HoPdBi (space group F-43m), C on Bi's site, in the growth that favours it most
functional: r2SCAN with HSE06 band edges
formation energy with the Fermi level at midgap: 4.36 eV

Y5PdAl4 (space group P4/mmm), neutral V_Pd, μ_Pd at the Pd-rich limit
functional: r2SCAN meta-GGA
defect formation energy (no ionic relaxation): 2.22 eV
net magnetic moment change Δμ: 0.0 Bohr magnetons